Calculated properties

| Crystal | Space group | Theory | Result |
|---|---|---|---|
| CrTaC2 | P4/mmm | r²SCAN+rVV10 | unit cell volume 41.18 Å³; number of atoms in the cell 4 |
| CaLaNi2Al4 | Amm2 | r2SCAN | unit cell volume 309.4 Å³; number of formula units Z 2 |
| LaTa2Ge2 | I4/mmm | PET-OMAD-S (machine-learned potential) | unit cell volume 201.9 Å³; number of formula units Z 2 |
| KAlSb | C2/m | PET-OMAD-S (machine-learned potential) | unit cell volume (12 atoms) 385.7 Å³ |
| P4S6Br6 | R3 | r²SCAN+D4 | unit cell volume (hexagonal axes, 48 atoms) 1543 Å³; volume per atom 32.15 Å³ |
| PaSe2S | P21/m | r²SCAN+rVV10 | unit cell volume (Z = 2) 195.1 Å³ |
| Ca2LaHg3 | Cmmm | r2SCAN | unit cell volume 331.9 Å³; number of formula units Z 2; volume per atom 27.66 Å³ |
| HfTaC2 | R3m | PBE | unit cell volume (hexagonal axes, 12 atoms) 180.8 Å³ |
| Ta2Ni3PdAu2 | C222 | BEEF-vdW | unit cell volume 238.2 Å³; number of formula units Z 2; volume per atom 14.89 Å³ |
| LiLuO2 | R-3m | HSE06 | unit cell volume (hexagonal axes) 139.2 Å³; number of formula units Z 3 |
| cubic SrZrO3 | Pm-3m | PBEsol | unit cell volume 70.34 Å³; number of formula units Z 1; volume per atom 14.07 Å³ |
| AlB3N3P | Pmm2 | PET-OMat-S+D3(BJ) (machine-learned potential) | unit cell volume (Z = 1) 87.87 Å³ |
| GaSbCl6 | P2_1/c | HSE06+D3 | unit cell volume (Z = 4) 901.1 Å³; volume per atom 28.16 Å³ |
| Sr4SnAs | Cmcm | PBEsol | unit cell volume 826.9 Å³; number of atoms in the cell 24 |
| CsSnIO6 | P312 | r²SCAN+rVV10 | unit cell volume (9 atoms) 162.8 Å³ |
| V5Pd7 | C2/m | MEAM (force field) | unit cell volume 345.4 Å³; number of atoms in the cell 24 |